DFT results

Within r2SCAN+rVV10 shifted to the HSE06 gap, SnAuYSeS2 (space group Cmcm) is found to have a refractive index along the a axis at 589 nm of 4.58, a RI at 589 nm (along b) of 4.80 and a n (E ∥ c, λ = 589 nm) of 4.00.

ZrAg2Cs2S4 (space group C222) was studied in r2SCAN+rVV10, where its density of states effective mass for electrons equals 0.60 m_e, its effective density of states for electrons at room temperature equals 1.2e+19 cm⁻³, its ΔE to next CB equals 0.61 eV, its effective mass (holes) equals 1.0 m_e, its hole DOS effective mass equals 2.5 m_e and its effective density of states for holes at room temperature equals 1e+20 cm⁻³.

PbSnTe2 (space group R-3m) was studied in MS1, where its enthalpy of formation equals -0.31 eV per atom.

Sc3InGa2N6 (space group Pmmm) was studied in HSE, where its enthalpy of formation equals -0.99 eV per atom.

Within r2SCAN+rVV10, ZnRa2Sb2 (space group Ibam) is found to have an E_above_hull of 0.0 meV/atom, a cohesive energy E_c of 3.09 eV per atom, a density of 6.66 g cm⁻³ and a formation enthalpy with spin-orbit coupling of -0.970 eV per atom.

Ca15RuO32 (space group I4/mmm) was studied in r²SCAN (remark: the magnetic order is undecided), where its magnetization M equals 0.08 Bohr magnetons per atom.

AuBrF (space group Imma) was studied in r2SCAN+rVV10, where its density of states at the Fermi level with spin-orbit coupling equals 0.19 per eV per atom.

Within PET-OMat-S (machine-learned potential), Sc4ZrHg (space group P4/mmm) (remark: without LO-TO splitting) is found to have a highest optical phonon frequency at Γ of 188 cm⁻¹.

Within GGA-PBEsol, lutetium arsenate (space group I41/amd) is found to have a VRH shear modulus G of 64.14 GPa, an E_VRH of 168.0 GPa, a C11 of 258.2 GPa, a C12 of 46.75 GPa, a C13 of 100.8 GPa and a C33 of 340.8 GPa.

V2CrKO7 (space group P2/c) was studied in r2SCAN+U, where its B/G equals 1.67, its longitudinal wave speed c_L equals 5.83 km s⁻¹, its shear wave velocity equals 3.36 km s⁻¹, its mean sound velocity v_m equals 3.73 km s⁻¹, its Debye temperature (Θ_D) equals 485 K and its lower limit of lattice thermal conductivity equals 1.3 W/(m K).

P-type transport in Sr2LiNH2 (space group Pnma) was studied in HSE06 + SOC (remark: The holes are so heavy that they may hop rather than move in bands, which the calculation assumes), where its Seebeck coefficient (1e+18 cm⁻³ doping, 900 K) equals 869 μV K⁻¹, its Seebeck coefficient (1e+19 cm⁻³ doping, 900 K) equals 671 μV K⁻¹, its Seebeck coefficient (1e+20 cm⁻³ doping, 900 K) equals 472 μV K⁻¹ and its Seebeck coefficient (1e+21 cm⁻³ doping, 900 K) equals 273 μV K⁻¹.

Ru3Mo (space group P-6m2) was studied in r²SCAN, where its ω_max equals 271 cm⁻¹, its phonon band centre equals 176 cm⁻¹, its Debye temperature from the mean phonon frequency equals 337 K, its largest phonon DOS gap equals 0 cm⁻¹, its phonon zero-point energy E_ZP equals 32.7 meV/atom and its heat capacity per unit mass at constant volume and 298 K equals 0.235 kJ/(kg K).

PaMn2Na2Se6 (space group C2/m) was studied in HSE, where its theoretical band gap E_g equals 0.00 eV.

InCu2CaS4 (space group I-42m) was studied in PET-MAD-S 1.6 (machine-learned potential) (remark: without LO-TO splitting), where its highest optical phonon frequency at Γ equals 346 cm⁻¹.

Within optB86b-vdW, AlPdBa2 (space group R3m) is found to have a density of 4.56 g cm⁻³, an energy relative to the most stable decomposition products of 31 meV/atom and a DOS at the Fermi level of 1.20 per eV per atom.

Within r2SCAN+U+rVV10, Mn2Cs3Br8 (space group R-3m) is found to have a plasma frequency of 1.01 eV, a v_F,rms of 1.44 ×10⁵ m/s, a product of resistivity and mean free path of 79.8 ×10⁻¹⁶ Ω m², a ħω_p,min of 0.15 eV, a Drude plasma energy (maximum over directions) of 1.23 eV and a ρ_0λ along the best axis of 53.9 ×10⁻¹⁶ Ω m².

Within r2SCAN with HSE06 band edges, N incorporated on the O sublattice in Hf3Ba4O10 (space group I4/mmm) (crystallographic site 4c, frac. coords. [0, 0.5, 0]) is found to have a zero-phonon line (ZPL) for electron capture at q = 0 of 3.12 eV.

Nd3TaO7 (space group C2221) was studied in r²SCAN (remark: signs depend on the cell's orientation), where its Pockels tensor component r41 (electronic part) equals 0.04 pm/V, its Pockels tensor component r63 (electronic part) equals 0.03 pm/V and its Pockels tensor component r52 (electronic part) equals 0.04 pm/V.

VMgLiF6 (space group P42nm) was studied in r2SCAN+U, where its paramagnetic Curie–Weiss temperature equals -0.21 K.

Within PBEsol+DMFT at 600 K with U = 3.8 eV, layered perovskite distrontium ruthenate (u: 3.8, double counting: following, bands: pbesol, kelvin: 600) is found to have a relative DMFT spectral weight of the magnetic ions at the poorer gap edge (taken as 0 for no gap or a gap set by a wide band) of 0.00 %.

The (10-10) surface plane of wurtzite gallium phosphide (outermost layer GaP, subsurface GaP, from the bulk band edges) was studied in r²SCAN, where its surface ionization potential (IP) equals 5.38 eV. In experiments on GaP (F-43m), the surface ionisation energy is 6 eV (approximate).

Within r²SCAN, SnSc (space group Cmcm) is found to have a density of 5.72 g cm⁻³, an energy relative to the most stable decomposition products of 35 meV/atom, a cohesive energy E_c of 4.30 eV per atom and a DOS at the Fermi level of 0.57 per eV per atom.

Within r²SCAN, Nb2LaFrO7 (space group P4/mmm) is found to have an average Bader volume of Fr of 37.2 Å^3, an average Bader volume of La of 17.4 Å^3, an average Bader volume of Nb of 9.3 Å^3 and an average Bader volume of O of 14.6 Å^3.

sodium metaphosphate (space group P-1) was studied in r²SCAN, where its phonon free energy at 50 K equals 89 meV/atom, its phonon free energy at 100 K equals 87 meV/atom, its phonon free energy at 200 K equals 78 meV/atom, its phonon free energy at 298 K equals 63 meV/atom, its phonon free energy at 600 K equals -17 meV/atom and its phonon free energy at 1000 K equals -174 meV/atom.